Computed values

ZrTaSb (I4/mmm)
functional: DFT-r2SCAN
shear modulus: 47.5 GPa
Young's modulus: 128 GPa
Poisson ratio: 0.35
density: 10.3 g/cm³
hydrostatic bulk modulus: 139 GPa
universal anisotropy index: 3.9

rock salt scandium nitride
functional: DFT-r2SCAN
shear modulus: 168.9 GPa
Young's modulus: 401 GPa

Mn3Fe (#123)
functional: DFT-r2SCAN
shear modulus: 78 GPa
Young's modulus: 189 GPa

LaMn4Al8 (I4/mmm)
functional: DFT-r2SCAN
shear modulus: 73.4 GPa
Young's modulus: 172 GPa
Poisson ratio: 0.17
density: 4.53 g/cm³
hydrostatic bulk modulus: 88.1 GPa
universal anisotropy index: 0.19

TmRh3C (#221)
functional: DFT-r2SCAN
shear modulus: 88 GPa
Young's modulus: 233 GPa

YRhGe2 (Immm)
functional: DFT-r2SCAN
shear modulus: 54.6 GPa
Young's modulus: 142 GPa
Poisson ratio: 0.31
density: 7.44 g/cm³
hydrostatic bulk modulus: 122 GPa
universal anisotropy index: 0.46

Cs2RuH8 (#15)
functional: DFT-r2SCAN
shear modulus: 6 GPa
Young's modulus: 16 GPa

Ta5VRu6 (#71)
functional: DFT-r2SCAN
shear modulus: 98.1 GPa
Young's modulus: 261 GPa
Poisson ratio: 0.33
density: 14 g/cm³
hydrostatic bulk modulus: 254 GPa
universal anisotropy index: 0.33

Ca2ScPd3 (#123)
functional: DFT-r2SCAN
shear modulus: 27.9 GPa
Young's modulus: 74.0 GPa
Poisson ratio: 0.33
density: 6.06 g/cm³
hydrostatic bulk modulus: 72.1 GPa
universal anisotropy index: 0.06

La4CoCd (#216)
functional: DFT-r2SCAN
shear modulus: 14.1 GPa
Young's modulus: 38.4 GPa
Poisson ratio: 0.36
density: 6.94 g/cm³
hydrostatic bulk modulus: 45.5 GPa
universal anisotropy index: 0.40

Ca5Ni4 (#12)
functional: DFT-r2SCAN
shear modulus: 18.5 GPa
Young's modulus: 47.8 GPa
Poisson ratio: 0.29
density: 3.50 g/cm³
hydrostatic bulk modulus: 36.4 GPa
universal anisotropy index: 1.5

RbTmO2 (#166)
functional: DFT-r2SCAN
shear modulus: 57.1 GPa
Young's modulus: 143 GPa
Poisson ratio: 0.25
density: 7.27 g/cm³
hydrostatic bulk modulus: 94.0 GPa
universal anisotropy index: 0.82